Computed values

Lu2ZnO4 (C2/m), electrons by HSE06 + spin-orbit coupling → maximum power factor per unit relaxation time (PF/τ) at 300 K 2.9 ×10¹⁰ W/(m K² s), maximum power factor per unit relaxation time (PF/τ) at 600 K 7.8 ×10¹⁰ W/(m K² s), maximum power factor per unit relaxation time (PF/τ) at 900 K 14 ×10¹⁰ W/(m K² s)
Rb3Ac2UTe6 (C2/m) by r²SCAN+rVV10 shifted to the HSE06 gap → long-wavelength refractive index 2.30, high-frequency dielectric constant ε∞ 5.30, refractive index n (λ = 589 nm) 2.33, optical birefringence (λ → ∞) 0.139, birefringence value (Δn) at λ = 589 nm 0.048, threshold energy for direct absorption of 1 per micrometer 1.64 eV